First-principles data

crystal, symmetry, case, theory, remark, result
LaGe2TaO8, I-4, "In substituting for Ge (site 1 of 2), 1 in 4", BLYP, -, net spin magnetic moment per cell 1 μB; largest on-site spin moment 0.484 μB
LaMnGe2, P21/m, -, r²SCAN, -, DOS at E_F 0.53 per eV per atom
Ni3Ta2B2, Cmmm, -, r²SCAN, -, bare intraband plasma frequency ħω_p 3.42 eV; minimum unscreened plasma energy over polarizations 1.91 eV; lowest plasmon energy 20.62 eV; −ε′/ε″ (633 nm) 0.06; solar-weighted absorptance of an optically thick sample 40 %; fraction of daylight transmitted by a 10-nm-thick film 21 %
Y4PSeS2, P2/m, -, r²SCAN, -, lightness (L*) 65; a* coordinate in CIELAB color space 30; CIE 1976 b* coordinate 42; C*_ab 52
NiAl(110) on an AgAlS2(101) substrate, -, -, r2SCAN+rVV10 with HSE06 band edges, this method failed a lab check: a barrier's change between two metals on one substrate, Φ_Bn 1.43 eV; Φ_Bp 1.77 eV
TiAgZn2, Fm-3m, on the lattice of ZrAgZn2, HSE, -, lowest zone-center optical phonon frequency (negative if imaginary) 114.6 cm-1
GaLaSe2, Pm, -, G0W0 with spin-orbit coupling, -, theoretical energy band gap 1.07 eV
rocksalt stannous sulfide, Fm-3m, mobile holes (h⁺), HSE06 + spin-orbit coupling, -, maximum PF/τ at room temperature 14 ×10¹⁰ W/(m K² s); maximum PF/τ at 600 K 39 ×10¹⁰ W/(m K² s); maximum PF/τ at 900 K 80 ×10¹⁰ W/(m K² s)
NiCo3Ir, Imm2, "under biaxial strain of +2% in the (010) plane, other dimensions fixed", SOGGA, -, DOS within ~0.4 eV of E_F 1.347 states/eV per atom; largest on-site spin moment 1.693 μB
(11-24)-oriented ZnKSb surface, P6_3/mmc, "ZnKSb-terminated, with ZnKSb beneath", r2SCAN+rVV10, -, vertical relaxation of surface zinc (negative towards the centre of the slab) -0.47 Å; vertical relaxation of surface antimony (negative towards the centre of the slab) 0.28 Å; vertical relaxation of surface potassium (negative towards the centre of the slab) 0.19 Å
Pd3Ni2, R-3m, -, GGA-PBEsol, -, formation energy per atom 0.06 eV/atom
LaMgNi4, F-43m, "(111) surface, ending in half a plane of Mg over Ni and, on the other side, ending in half a plane of Mg over 3 Ni", r²SCAN, -, γ_avg 1.50 J/m^2; azimuthally averaged mean surface stress (tensile > 0) 1.4 N/m
Ti2Ta4Nb, P-1, -, r²SCAN, -, elastic tensor component C24 -4.0 GPa; elastic tensor component C25 -3.6 GPa; elastic tensor component C26 0.5 GPa; elastic tensor component C34 8.9 GPa; elastic tensor component C35 2.0 GPa; elastic tensor component C36 -1.5 GPa
AuKS5, Ibam, "vacancy on the S sublattice (VS), 16k position, fractional coordinates 0.21, 0.18, 0.11", HSE, "From another starting structure this defect rearranged the whole cell, so a lower form exists, its energies are upper limits, and its levels may be wrong", E(+1/0) - E_VBM 0.09 eV; E_CBM - E(+1/0) 2.53 eV
CrBaP2O7, P-1, -, HSE, -, magnetic moment 0.36 Bohr magnetons per atom
MnNaSe2, I-4m2, -, BEEF-vdW, -, magnetic moment 1.00 Bohr magnetons per atom
NbGe2/GaSb(100) stack, -, -, r²SCAN, -, interfacial energy 1.30 J/m^2
GaNiLa4, P2_1/m, -, r²SCAN, -, La 5d orbital occupancy per atom 2.2; band center ε_5d − E_F of occupied La states -1.35 eV; La 4f orbital occupancy per atom 0.1; band center ε_4f − E_F of occupied La states -1.12 eV; Ni 3d orbital occupancy per atom 8.8; band center ε_3d − E_F of occupied Ni states -2.20 eV
ML MoS2 supported on Mg(10-10), -, -, r2SCAN+rVV10, -, rigid work of separation 0.649 J/m^2; monolayer–substrate separation 2.361 Å; work function Φ of the contact 3.769 eV
Ti2TeS2, P2_1/m, -, r²SCAN, -, elastic tensor component C11 73.3 GPa; elastic tensor component C12 23.0 GPa; elastic tensor component C13 25.9 GPa; elastic tensor component C22 118 GPa; elastic tensor component C23 34.1 GPa; elastic tensor component C33 96.7 GPa
monoclinic MoO2(10-1) grown on Cu(110), -, -, r2SCAN+rVV10, -, work of separation W_sep 1.23 J/m^2; shortest nearest-neighbour distance across the interface 1.93 Å; contact potential difference (CPD) 1.71 eV
GaNiLu2, P4/mmm, -, PBEsol+DMFT, -, largest long-lived d-shell local moment in the paramagnetic state 0.099 μB; maximum equal-time d-shell moment 1.036 μB; QP mass enhancement 1.141
AgNa2K3F9, C2/m, -, HSE, -, max abs(m) in Ag atomic spheres 0.42 μB; max abs(m) in F atomic spheres 0.16 μB
In2AgBa, R3m, -, r²SCAN, -, shortest Ag–In bond length 2.79 Å; shortest Ba–Ag bond length 3.49 Å